Simulation summary

According to r2SCAN meta-GGA, the (100) surface plane of antiperovskite AlTi$_3$N (outermost layer Ti$_2$N, subsurface TiAl and, on the other side, outermost layer TiAl, subsurface Ti$_2$N) has a mean surface energy γ of 1.80 J/m^2 and a tensile surface stress averaged over both faces and all in-plane directions of 2.7 N/m. According to r2SCAN meta-GGA, cubic Cr$_2$Ti (space group Fd-3m, #227) has a shortest Cr–Cr distance of 2.41 angstrom and a nearest-neighbour Ti–Cr distance of 2.83 angstrom. Experimentally, MgCO3 (magnesite, R-3c) has a size of the birefringence of 0.191 (at 589 nm). Experimentally, MgCO3 (trigonal) has a refractive index of 1.7 (at 589 nm, higher of two listed values). At the r2SCAN meta-GGA level, trigonal MgCO$_3$ (space group P321, #150) shows an ε$_{inf}$ of 2.65, an ε$_{ion}$ of 4.13, a refraction index of 1.63, an optical anisotropy Δn of 0.177, a below-gap reflectance of 0.057 and an optical polarizability of 3.99 Å³ per formula unit. At the r2SCAN meta-GGA level, cubic BiGa$_8$As$_7$ (space group F-43m, #216) shows a Ga RMS displacement per axis at 298 K of 0.097 angstrom, a Bi RMS displacement per axis at 298 K of 0.096 angstrom and an As RMS displacement per axis at 298 K of 0.088 angstrom. According to r2SCAN meta-GGA, monoclinic Zr$_7$P$_4$ (space group C2/m, #12) has a C11 of 208 GPa, a C12 of 101 GPa, a C13 of 121 GPa, a C22 of 222 GPa, a C23 of 113 GPa and a C33 of 196 GPa. At the r2SCAN meta-GGA level, orthorhombic Sn$_2$PdRh$_3$ (space group Pmc2$_1$, #26) shows an ε″ (interband, 3 eV) of 11 and an ε″ (interband, 5 eV) of 8.0. At the r2SCAN with spin–orbit coupling level, triclinic Bi$_2$Ba$_4$O$_9$ (space group P-1, #2) (remark: The undoped crystal's own electrons and holes change the coefficient by 10 μV/K or more up to 10¹⁸ per cm³ at 900 K, and the second set's often at heavier doping and lower temperature too. Those values hang on the gap, and on giving electrons and holes the same relaxation time. r2SCAN usually makes a gap too narrow; The holes are so heavy that they may hop rather than move in bands, which the calculation assumes) shows an electrical conductivity per relaxation time σ/τ of the undoped material at 900 K of 0.0017 ×10¹⁸ per Ω m s. According to r2SCAN with HSE06 band edges, Ti on Al's site in Ru3Al2Si3 (space group P-1) (site 2i at 0.42 0.67 0.06) (remark: further charges may be stable) has a (+/0) donor level above the valence band of 0.21 eV and a (+/0) donor level below the conduction band of 0.40 eV. According to r2SCAN+rVV10, monoclinic In$_2$Se$_3$ (space group Cc, #9) has a C46 of -6.9 GPa. At the r2SCAN meta-GGA level, orthorhombic Rh$_5$FeSc$_2$ (space group Pbam, #55) shows a largest sphere-integrated spin magnetisation of 3.32 μB and an energy change from the most favourable altermagnetic order to the most favourable competing order of -11 meV per magnetic atom. According to HSE06 hybrid DFT, CoAl2F9 (space group P-3m1) has a magnetic moment per atom of 0.0 μ_B/atom. According to r2SCAN+U, monoclinic NiY$_2$F$_8$ (space group C2/m, #12) has a C44 of 35.4 GPa, a C55 of 75.9 GPa, a C66 of 24.2 GPa, a C15 of -25.6 GPa, a C25 of 30.6 GPa and a C35 of 8.5 GPa. At the r2SCAN+rVV10 level, C8H14ClNO (space group P21) shows a C44 of 2.4 GPa, a C55 of 8.1 GPa, a C66 of 4.2 GPa, a C15 of -1.1 GPa, a C25 of 0.4 GPa and a C35 of -1.4 GPa. At the r2SCAN meta-GGA level, orthorhombic MnLaSe$_3$ (space group Pnma, #62) shows a G-modulus of 29.3 GPa, a modulus of elasticity in tension of 77.1 GPa, a ν of 0.32, a mass density of 6.16 g/cc, a hydrostatic bulk modulus of 70.1 GPa and a universal elastic anisotropy index of 0.08. At the r2SCAN meta-GGA level, the (001) surface plane of monoclinic Pt$_2$BaSi$_2$ (space group C2/c, #15) (outermost layer Si, subsurface Pt) shows an average surface stress (f$_{xx}$ + f$_{yy}$)/2 (positive in tension) of 0.5 N/m. At the r2SCAN meta-GGA level, monoclinic SnGa$_2$La$_8$ (space group C2/m, #12) shows a DOS at the Fermi level of 0.84 per eV per atom. According to r2SCAN meta-GGA, tetragonal Hg$_2$BaO$_2$Cl$_2$ (space group P4/mbm, #127) has a calculated SOC-corrected minimum direct gap of 2.09 eV. According to r2SCAN meta-GGA, a neutral $\mathrm{Vac_{S}}$ center in monoclinic Pd$_2$BaS$_4$ (space group P2$_1$/m, #11) (2e site (0.8, 0.25, 0.51), under S-rich conditions) has a formation energy without structural relaxation of 1.14 eV and a change in net magnetic moment of 0.0 μB. According to r2SCAN+rVV10 and r2SCAN, Ga2AlSb3 (space group I-4m2) has a frequency of the strongest IR mode of 311 cm-1, an IR intensity of the most intense mode of 294 km/mol, a sum of infrared (IR) band intensities of 801 km/mol and a highest LO frequency of the IR-active modes of 341 cm-1. According to r2SCAN with HSE06's shift, a-Te$_{39}$Si$_{34}$Ge$_{27}$ (remark: a learned potential made the glass) has a n at 1550 nm of 4.023. According to r2SCAN meta-GGA, trigonal Li$_2$BaMgP$_2$O$_8$ (space group P-3, #147) has a C11 of 188 GPa, a C12 of 58.8 GPa, a C13 of 54.6 GPa, a C33 of 144 GPa, a C44 of 61.3 GPa and a C14 of -2.6 GPa. At the TASK level, CsBiSSe (space group R3m) (-1.6% biaxial strain in the (0001) plane) (remark: doubtful) shows a hole conductivity effective mass (directional harmonic mean) of 0.773 m0. According to r2SCAN+rVV10, a-Se$_{54}$Sb$_{25}$Ge$_{21}$ (remark: a learned potential made the glass; this method failed its lab check; its conductivities tend to be low) has a k$_{AF}$ (T = 100 K) of 0.144 W/mK, a k$_{AF}$ (T = 150 K) of 0.153 W/mK, a k$_{AF}$ (T = 200 K) of 0.157 W/mK, a k$_{AF}$ (T = 250 K) of 0.159 W/mK, a k$_{AF}$ (T = 400 K) of 0.161 W/mK and a k$_{AF}$ (T = 500 K) of 0.161 W/mK. According to r2SCAN meta-GGA, tetragonal Zn$_2$Ir$_4$TiMg (space group P4/mmm, #123) has an enthalpy of formation of -0.5 eV/atom.